Q: What does r²SCAN give for Al₁₃Co₄ in C2/m, monoclinic?
A: The second-order elastic constant C11 is 238 GPa, the second-order elastic constant C12 is 74.0 GPa, the second-order elastic constant C13 is 71.0 GPa, the second-order elastic constant C22 is 245 GPa, the second-order elastic constant C23 is 114 GPa and the second-order elastic constant C33 is 185 GPa.

Task: estimate the r²SCAN result for brannerite-type copper(II) metavanadate in C2/m, monoclinic (remark: elastically unstable).
Answer: second-order elastic constant C46 -66.0 GPa

Q: What does r²SCAN+rVV10 give for C₁₀H₁₈Cu₂N₄O₁₀ in P-1, triclinic?
A: The second-order elastic constant C44 is 13.3 GPa, the second-order elastic constant C55 is 22.8 GPa, the second-order elastic constant C66 is 7.4 GPa, the second-order elastic constant C14 is -1.9 GPa, the second-order elastic constant C15 is 10.9 GPa and the second-order elastic constant C16 is -6.7 GPa.

Task: estimate the r²SCAN result for Co₅MnTi₆ in Immm, orthorhombic.
Answer: second-order elastic constant C11 279 GPa, second-order elastic constant C12 97.2 GPa, second-order elastic constant C13 108 GPa, second-order elastic constant C22 284 GPa, second-order elastic constant C23 97.7 GPa and second-order elastic constant C33 278 GPa

Q: What does r²SCAN give for Sn₈PdLa₄ in Pmm2, orthorhombic?
A: The second-order elastic constant C11 is 118 GPa, the second-order elastic constant C12 is 38.6 GPa, the second-order elastic constant C13 is 38.7 GPa, the second-order elastic constant C22 is 100 GPa, the second-order elastic constant C23 is 46.4 GPa and the second-order elastic constant C33 is 66.1 GPa.

Task: estimate the r²SCAN result for Rb₂In₂Te₆O₁₆ in P-1, triclinic.
Answer: second-order elastic constant C11 87.2 GPa, second-order elastic constant C12 17.0 GPa, second-order elastic constant C13 26.6 GPa, second-order elastic constant C22 43.6 GPa, second-order elastic constant C23 18.4 GPa and second-order elastic constant C33 81.0 GPa

Task: estimate the r²SCAN result for PbZrO₃ (lead zirconium oxide) in Pbam, orthorhombic.
Answer: second-order elastic constant C44 71.4 GPa, second-order elastic constant C55 62.6 GPa and second-order elastic constant C66 72.7 GPa

Q: What does r²SCAN give for InZr₄Si in P4/mcc, tetragonal?
A: The second-order elastic constant C11 is 170 GPa, the second-order elastic constant C12 is 80.7 GPa, the second-order elastic constant C13 is 77.3 GPa, the second-order elastic constant C33 is 209 GPa, the second-order elastic constant C44 is 87.8 GPa and the second-order elastic constant C66 is 67.3 GPa.

Task: estimate the r²SCAN result for Ba2RhPtSn4 in Amm2.
Answer: second-order elastic constant C44 14.0 GPa, second-order elastic constant C55 21.1 GPa and second-order elastic constant C66 50.8 GPa

Q: What does r²SCAN give for Co₂SbTe₃ in Pm, monoclinic?
A: The second-order elastic constant C46 is -3.6 GPa.

Task: estimate the r²SCAN result for Ga₂PdLaSi in Imm2, orthorhombic.
Answer: second-order elastic constant C11 157 GPa, second-order elastic constant C12 61.4 GPa, second-order elastic constant C13 81.7 GPa, second-order elastic constant C22 165 GPa, second-order elastic constant C23 69.1 GPa and second-order elastic constant C33 173 GPa

Q: What does r²SCAN give for Fe₅Zr₂B₄ in Fmmm, orthorhombic?
A: The second-order elastic constant C11 is 379 GPa, the second-order elastic constant C12 is 132 GPa, the second-order elastic constant C13 is 115 GPa, the second-order elastic constant C22 is 202 GPa, the second-order elastic constant C23 is 179 GPa and the second-order elastic constant C33 is 299 GPa.

Q: What does r²SCAN give for TaRhPt in Imm2?
A: The second-order elastic constant C11 is 339 GPa, the second-order elastic constant C12 is 264 GPa, the second-order elastic constant C13 is 152 GPa, the second-order elastic constant C22 is 374 GPa, the second-order elastic constant C23 is 237 GPa and the second-order elastic constant C33 is 395 GPa.

Task: estimate the r²SCAN result for MoNi6Zn in P4/mmm.
Answer: second-order elastic constant C11 319 GPa, second-order elastic constant C12 175 GPa, second-order elastic constant C13 177 GPa, second-order elastic constant C33 302 GPa, second-order elastic constant C44 143 GPa and second-order elastic constant C66 141 GPa

Q: What does r²SCAN give for Cs₃Ta(O₂)₄ (cesium tetraperoxotantalate(V)) in I-42m, tetragonal?
A: The second-order elastic constant C11 is 65.1 GPa, the second-order elastic constant C12 is 22.7 GPa, the second-order elastic constant C13 is 15.9 GPa, the second-order elastic constant C33 is 43.7 GPa, the second-order elastic constant C44 is 8.7 GPa and the second-order elastic constant C66 is 9.0 GPa.

Task: estimate the r²SCAN+rVV10 result for InPSe₃S in P1, triclinic.
Answer: second-order elastic constant C44 21.1 GPa, second-order elastic constant C55 22.0 GPa, second-order elastic constant C66 14.2 GPa, second-order elastic constant C14 1.9 GPa, second-order elastic constant C15 -2.5 GPa and second-order elastic constant C16 0.3 GPa

Task: estimate the r²SCAN+U result for CoFe₃V₂P₆O₂₄ in P1, triclinic.
Answer: second-order elastic constant C24 -18.1 GPa, second-order elastic constant C25 -2.6 GPa, second-order elastic constant C26 -26.2 GPa, second-order elastic constant C34 -11.9 GPa, second-order elastic constant C35 -24.7 GPa and second-order elastic constant C36 -4.8 GPa

Q: What does r²SCAN give for Au₄Ca₂Sr in Immm, orthorhombic?
A: The second-order elastic constant C44 is 23.0 GPa, the second-order elastic constant C55 is 15.8 GPa and the second-order elastic constant C66 is 31.1 GPa.

Task: estimate the r²SCAN+rVV10 result for Ba2SnSb2 in Cmc21.
Answer: second-order elastic constant C44 13.7 GPa, second-order elastic constant C55 17.4 GPa and second-order elastic constant C66 16.6 GPa

Q: What does r²SCAN give for Zn₅Ag₄Sr₂ in Fmmm, orthorhombic?
A: The second-order elastic constant C44 is 21.3 GPa, the second-order elastic constant C55 is 32.7 GPa and the second-order elastic constant C66 is 25.3 GPa.

Task: estimate the r²SCAN+rVV10 result for NbFr₂SCl₅ in I4mm, tetragonal.
Answer: second-order elastic constant C11 27.6 GPa, second-order elastic constant C12 7.4 GPa, second-order elastic constant C13 11.4 GPa, second-order elastic constant C33 21.1 GPa, second-order elastic constant C44 8.6 GPa and second-order elastic constant C66 4.8 GPa

Task: estimate the r²SCAN result for ZrNbP₃O₁₂ in R3c, rhombohedral.
Answer: second-order elastic constant C11 212 GPa, second-order elastic constant C12 109 GPa, second-order elastic constant C13 87.7 GPa, second-order elastic constant C33 76.1 GPa, second-order elastic constant C44 52.1 GPa and second-order elastic constant C14 -13.7 GPa

Task: estimate the r²SCAN result for Pt₅Ti₄Sc in P4/mmm, tetragonal.
Answer: second-order elastic constant C11 348 GPa, second-order elastic constant C12 76.1 GPa, second-order elastic constant C13 147 GPa, second-order elastic constant C33 338 GPa, second-order elastic constant C44 101 GPa and second-order elastic constant C66 49.4 GPa

Q: What does r²SCAN give for Sn₄Au₃ in C2/m, monoclinic?
A: The second-order elastic constant C46 is -2.3 GPa.

Q: What does r²SCAN+rVV10 give for BiSe₂ (bismuth diselenide) in C2/m, monoclinic?
A: The second-order elastic constant C11 is 83.5 GPa, the second-order elastic constant C12 is 40.8 GPa, the second-order elastic constant C13 is 27.0 GPa, the second-order elastic constant C22 is 56.4 GPa, the second-order elastic constant C23 is 39.9 GPa and the second-order elastic constant C33 is 70.8 GPa.

Task: estimate the r²SCAN result for ZnY₄Si₃ in Pmm2, orthorhombic.
Answer: second-order elastic constant C44 56.6 GPa, second-order elastic constant C55 50.7 GPa and second-order elastic constant C66 88.4 GPa

Task: estimate the r²SCAN result for Ba₃C₂N₄ in Immm, orthorhombic.
Answer: second-order elastic constant C11 79.5 GPa, second-order elastic constant C12 33.4 GPa, second-order elastic constant C13 18.3 GPa, second-order elastic constant C22 73.2 GPa, second-order elastic constant C23 21.5 GPa and second-order elastic constant C33 84.1 GPa

Q: What does r²SCAN give for Ti6Ga2C in P4/mmm?
A: The second-order elastic constant C11 is 242 GPa, the second-order elastic constant C12 is 87.2 GPa, the second-order elastic constant C13 is 93.5 GPa, the second-order elastic constant C33 is 200 GPa, the second-order elastic constant C44 is 94.8 GPa and the second-order elastic constant C66 is 86.0 GPa.

Q: What does r²SCAN+rVV10 and r²SCAN give for CdGaSbSe in R3m?
A: The second-order elastic constant C11 is 92.3 GPa, the second-order elastic constant C12 is 36.0 GPa, the second-order elastic constant C13 is 32.3 GPa, the second-order elastic constant C33 is 105 GPa, the second-order elastic constant C44 is 19.9 GPa and the second-order elastic constant C14 is -7.7 GPa.

Q: What does r²SCAN give for NiPd4Al5 in P4/mmm?
A: The second-order elastic constant C11 is 220 GPa, the second-order elastic constant C12 is 144 GPa, the second-order elastic constant C13 is 153 GPa, the second-order elastic constant C33 is 213 GPa, the second-order elastic constant C44 is 98.2 GPa and the second-order elastic constant C66 is 95.5 GPa.

Task: estimate the r²SCAN result for Ca2YPt2 in P4/mbm.
Answer: second-order elastic constant C11 113 GPa, second-order elastic constant C12 69.2 GPa, second-order elastic constant C13 49.8 GPa, second-order elastic constant C33 82.5 GPa, second-order elastic constant C44 33.4 GPa and second-order elastic constant C66 32.1 GPa

Q: What does r²SCAN give for Cr3PdP4 in Pm?
A: The second-order elastic constant C44 is 60.0 GPa, the second-order elastic constant C55 is 87.9 GPa, the second-order elastic constant C66 is 82.0 GPa, the second-order elastic constant C15 is -4.7 GPa, the second-order elastic constant C25 is 5.1 GPa and the second-order elastic constant C35 is -0.9 GPa.